We ran SevenNet-l3i5+D3(BJ) (machine-learned potential) on orthorhombic O$_2$Si (space group #33) and found that its volume of the unit cell (Z = 4) is 173.6 Å³. When HP-Bi$_2$O$_3$ (space group #159) is calculated with CHGNet 0.3.0 (machine-learned potential), the volume of the unit cell (Z = 4) is 338.7 Å³ and the volume per atom is 16.94 Å³. When cubic BaO$_3$Tc (space group #221) is calculated with r2SCAN, the volume of the unit cell (5 atoms) is 65.60 Å³. We ran PET-OMAD-S+D3(BJ) (machine-learned potential) on orthorhombic AuLaSSrTe$_2$ (space group #63) and found that its volume of the unit cell is 635.0 Å³ and its number of formula units Z is 4. When orthorhombic HfSe$_4$W (space group #31) is calculated with LDA, the volume of the unit cell is 254.5 Å³ and the number of formula units Z is 2. We ran PET-OMAD-S (machine-learned potential) on rhombohedral Pb$_3$S$_3$SeZn (space group #160) and found that its volume of the unit cell (hexagonal axes) is 564.0 Å³, its number of atoms in the cell is 24 and its volume per atom is 23.50 Å³. When tetragonal O$_6$Sr$_2$TiZr (space group #99) is calculated with MACE-MPA-0 (machine-learned potential), the volume of the unit cell is 136.9 Å³ and the number of formula units Z is 1. When tetragonal IrRuSi$_2$ (space group #123) is calculated with PBEsol, the volume of the unit cell is 51.05 Å³, the number of formula units Z is 1 and the volume per atom is 12.76 Å³. We ran r2SCAN on trigonal B$_4$Ca$_3$Li$_6$O$_{12}$ (space group #149) and found that its volume of the unit cell is 256.5 Å³ and its number of formula units Z is 1. When monoclinic NSc$_3$Zr (space group #10) is calculated with r2SCAN, the volume of the unit cell (40 atoms) is 762.4 Å³ and the volume per atom is 19.06 Å³. When rhombohedral BiSnTe$_3$ (space group #160) is calculated with r2SCAN+rVV10, the volume of the unit cell (hexagonal axes) is 498.2 Å³, the number of atoms in the cell is 15 and the volume per atom is 33.21 Å³. We ran r2SCAN on V2Ru3Cu (space group P4/mmm) and found that its volume of the unit cell (Z = 1) is 78.64 Å³.